Calculated properties

Task: estimate the r2SCAN result for ordered Mg0.5Zn0.5Hf2 in P4/mmm, tetragonal.
Answer: DOS at E_F with SOC 0.73 per eV per atom and cohesion energy calculated with SO coupling 4.63 eV per atom

Q: What does r2SCAN give for Al3 Ir2 La1 in C2/m, monoclinic?
A: The DOS at E_F with SOC is 0.47 per eV per atom and the cohesion energy calculated with SO coupling is 5.45 eV per atom.

Task: estimate the r2SCAN result for Mn2Pt9Sn in P4/mmm.
Answer: DOS at E_F with SOC 0.70 per eV per atom

Task: estimate the r²SCAN+rVV10 result for AuRhTe4 in C2/m.
Answer: DOS at E_F with SOC 0.36 per eV per atom

Q: What does r²SCAN+rVV10 give for ordered Ba3SiI1.5Cl0.5 in C2/m, monoclinic?
A: The DOS at E_F with SOC is 0.12 per eV per atom.

Q: What does r2SCAN give for Cu1 Fe1 Ir2 in C2/m, monoclinic?
A: The DOS at E_F with SOC is 0.69 per eV per atom and the cohesion energy calculated with SO coupling is 5.36 eV per atom.

Task: estimate the r2SCAN result for In2 La2 Sn1 in Cmcm, orthorhombic.
Answer: DOS at E_F with SOC 0.50 per eV per atom

Task: estimate the r2SCAN result for Cr2 Ni1 Pt5 in Pbam, orthorhombic.
Answer: DOS at E_F with SOC 0.84 per eV per atom and cohesion energy calculated with SO coupling 4.96 eV per atom

Q: What does r²SCAN+rVV10 give for Au1 Ba2 I1 in R3m, rhombohedral?
A: The DOS at E_F with SOC is 0.13 per eV per atom.

Task: estimate the r2SCAN result for Cu1 Pt4 in I4/m, tetragonal.
Answer: DOS at E_F with SOC 1.18 per eV per atom and cohesion energy calculated with SO coupling 4.98 eV per atom

Task: estimate the r2SCAN result for Ir2 Mg2 Sc1 in Cmmm, orthorhombic.
Answer: DOS at E_F with SOC 0.31 per eV per atom and cohesion energy calculated with SO coupling 4.61 eV per atom

Q: What does r²SCAN+rVV10 give for Cd1 Cu2 Se3 Sn1 Te1 in Cm, monoclinic?
A: The DOS at E_F with SOC is 0.00 per eV per atom.

Q: What does r2SCAN give for Hf2AgC in Cmcm?
A: The DOS at E_F with SOC is 0.48 per eV per atom.

Task: estimate the r2SCAN result for Au6Zn12Ga in R-3.
Answer: DOS at E_F with SOC 0.23 per eV per atom

Q: What does r2SCAN give for Ba3SrPt8 in R3m?
A: The DOS at E_F with SOC is 0.56 per eV per atom.

Task: estimate the r2SCAN result for La2 Pd3 Sn5 in Ibam, orthorhombic.
Answer: DOS at E_F with SOC 0.33 per eV per atom

Q: What does r2SCAN give for Li3 Pa1 S8 U3 in R-3m, rhombohedral?
A: The DOS at E_F with SOC is 0.32 per eV per atom.

Q: What does r2SCAN give for Cs1 F9 Hg3 in P6/mmm, hexagonal?
A: The DOS at E_F with SOC is 0.31 per eV per atom.

Q: What does r2SCAN give for Mg1 Pd15 Sb4 in P4/mmm, tetragonal?
A: The DOS at E_F with SOC is 0.41 per eV per atom.

Task: estimate the r²SCAN+rVV10 result for Ba1 Pt1 Sr3 in I4mm, tetragonal.
Answer: DOS at E_F with SOC 0.59 per eV per atom

Task: estimate the r²SCAN+rVV10 result for Bi6 La3 Mg2 in C2/m, monoclinic.
Answer: DOS at E_F with SOC 0.14 per eV per atom

Q: What does r2SCAN give for Ni3 Pt4 Ti1 in I4/mmm, tetragonal?
A: The DOS at E_F with SOC is 1.00 per eV per atom and the cohesion energy calculated with SO coupling is 5.33 eV per atom.

Q: What does r2SCAN give for Hf3 Sb3 Ti2 in P6_3/mcm, hexagonal?
A: The DOS at E_F with SOC is 0.79 per eV per atom.

Task: estimate the r2SCAN result for Co2 I1 Tb2 in P6_3/mmc, hexagonal (remark: 4f levels left out).
Answer: DOS at E_F with SOC 0.46 per eV per atom

Task: estimate the r2SCAN result for Co2 Fe1 Ta2 Ti5 in P4/mbm, tetragonal.
Answer: DOS at E_F with SOC 0.87 per eV per atom and cohesion energy calculated with SO coupling 5.32 eV per atom

Task: estimate the r2SCAN result for K3 O12 Pa4 in Im-3m, cubic.
Answer: DOS at E_F with SOC 0.20 per eV per atom

Q: What does r2SCAN give for Ir1 Ti4 Zn1 in P4/mmm, tetragonal?
A: The DOS at E_F with SOC is 0.62 per eV per atom and the cohesion energy calculated with SO coupling is 4.89 eV per atom.

Q: What does r2SCAN give for Au2 Ni1 Zn5 in I4/mmm, tetragonal?
A: The DOS at E_F with SOC is 0.25 per eV per atom.

Task: estimate the r²SCAN+rVV10 result for Ba4SbTeI2 in P2/m.
Answer: DOS at E_F with SOC 0.31 per eV per atom

Q: What does r2SCAN give for Cu1 Pd1 Sb2 Sr1 in P4/nmm, tetragonal?
A: The DOS at E_F with SOC is 0.39 per eV per atom.

Task: estimate the r2SCAN result for Al2 Hf1 Ir1 in Cmcm, orthorhombic.
Answer: DOS at E_F with SOC 0.41 per eV per atom and cohesion energy calculated with SO coupling 5.74 eV per atom

Q: What does r2SCAN give for Au1 Ba1 Pd1 Sn2 in P4/nmm, tetragonal?
A: The DOS at E_F with SOC is 0.48 per eV per atom.